Calculated properties

Within r2SCAN meta-GGA, TiSnO4 in Cmmm is found to have an energy of the self-trapped hole level above the valence band maximum of 1.47 eV and a self-trapping energy for holes of 0.316 eV.